First-principles data

r2SCAN meta-GGA predicts that CeFe₁₀Al₂ in C2/m has a ρ_calc of 7.03 g/cc, a formation energy with respect to competing phases of 92 meV per atom, a cohesive energy per atom of 4.50 eV/atom and a DOS at E_F of 0.67 per eV per atom. HSE06@PBE gives the (112̄0) surface plane of CdHgBe₂S₄ in P3m1 (9.3 Å film) an E_vac − E_CBM of 3.68 eV.